{"formula": "RbVO2(SO4)·3H2O", "sg": "P21", "case": "holes", "xc": "r2SCAN with spin–orbit coupling", "remark": "The holes are so heavy that they may hop rather than move in bands, which the calculation assumes", "highest power factor normalised by the relaxation time at 300 K [×10¹⁰ W/(m K² s)]": 2.4, "highest power factor normalised by the relaxation time at 600 K [×10¹⁰ W/(m K² s)]": 2.5, "highest power factor normalised by the relaxation time at 900 K [×10¹⁰ W/(m K² s)]": 2.5}
{"formula": "Ba₄SbAsO", "sg": "I4mm", "xc": "r2SCAN+rVV10", "mass density [g cm⁻³]": 5.24, "E_hull (compound itself excluded from the hull) [meV/atom]": -5, "atomisation energy per atom [eV atom⁻¹]": 4.33}
{"formula": "Y₃ScO₆", "sg": "R-3", "case": "N dopant on an O site (N_O), on the 18f position with (x, y, z) = (0.03, 0.21, 0.4)", "xc": "r2SCAN with HSE06 band edges", "ZPL energy for electron capture by the 0 charge state [eV]": 3.85, "lattice relaxation energy for electron capture by the 0 charge state [eV]": 1.09, "average phonon energy ⟨ħω⟩ for electron trapping at a defect of charge 0 [meV]": 54, "lower bound on the Huang–Rhys factor S for electron capture in charge state 0": 20.2, "vertical emission energy for radiative electron capture by the 0 state [eV]": 2.76}
{"formula": "KFe₂PdBr₈", "sg": "Cm", "xc": "r2SCAN+U+rVV10", "magnetization M [μB/atom]": 0.58}
{"formula": "PdPt₂Si₄", "sg": "R-3m", "case": "biaxially strained by -2.4% in the (0001) plane", "xc": "r2SCAN meta-GGA", "N(E) within ~0.2 eV of E_F [states/eV per atom]": 0.317, "strain energy [meV/atom]": 18.81, "average in-plane stress (tensile positive) [GPa]": -7.955}
{"formula": "Ca₃LaTe₄", "sg": "Cmmm", "xc": "PET-OMAD-S (machine-learned potential)", "modulus of rigidity (Hill average) [GPa]": 21.85, "aggregate Young's modulus Y (VRH) [GPa]": 55.78, "Poisson's ratio (Hill)": 0.276, "longitudinal wave speed c_L in a polycrystal [km s⁻¹]": 3.736, "transverse wave speed c_T in a polycrystalline solid [km s⁻¹]": 2.077, "Debye temperature from elastic constants [K]": 218.0}
{"formula": "Ca₅Nb₃O₁₂", "sg": "P2₁/c", "case": "(100) slab", "xc": "r2SCAN meta-GGA", "surface energy γ [J/m²]": 1.20}
{"formula": "inverse weberite ZnFeF₅·2H₂O", "xc": "r2SCAN+U", "rms displacement u_rms of O along [100] at T = 298 K [angstrom]": 0.123, "r.m.s. amplitude of vibration of oxygen parallel to the b axis at 298 K [angstrom]": 0.218, "O c-axis RMS displacement at 298 K [angstrom]": 0.113, "rms displacement u_rms of H along [100] at T = 298 K [angstrom]": 0.161, "r.m.s. amplitude of vibration of hydrogen parallel to the b axis at 298 K [angstrom]": 0.226, "H c-axis RMS displacement at 298 K [angstrom]": 0.179}